Simulation summary

formula, symmetry, functional, result
GaLa2Si5, Amm2, r2SCAN, unit cell volume 324.2 Å³; number of atoms in the cell 16; volume per atom 20.26 Å³
SnO2, Fd-3m, WC, volume of the unit cell (Z = 8) 697.5 Å³
Pd4TiZr, Cmcm, r2SCAN, cell volume V 384.2 Å³; number of atoms in the cell 24
BiTi8, I4/mmm, r2SCAN, unit-cell volume (Z = 2) 324.7 Å³; volume per atom 18.04 Å³
FeAsSe, P2_1/c, MACE-MPA-0 (machine-learned potential), volume of the conventional unit cell 189.1 Å³; number of atoms in the cell 12
In2SiTe6, C2/c, r2SCAN, volume of the unit cell 1432 Å³; number of atoms in the cell 36
AlInSb2, Pmn2_1, PBEsol, unit cell volume 252.5 Å³; number of atoms in the cell 8; volume per atom 31.57 Å³
Ti2LiC, R3m, r2SCAN+SOC, "conventional cell volume (hexagonal axes, 12 atoms) 183.9 Å³"
B1 LaS, -, r2SCAN, unit cell volume 204.2 Å³; number of formula units Z 4
Ba2As, I4/mmm, r2SCAN+rVV10, volume of the conventional unit cell 444.1 Å³; number of atoms in the cell 12
ReSSe, P-3m1, r2SCAN+rVV10, volume of the unit cell 112.1 Å³; number of atoms in the cell 6
Ge3AsTe6, P2_1/m, r2SCAN+rVV10, unit cell volume 577.6 Å³; number of atoms in the cell 20; volume per atom 28.88 Å³